At the GGA-PBEsol level, V₄SiS₈ (space group F4̄3m) shows a volume of 16.2 Å³/atom.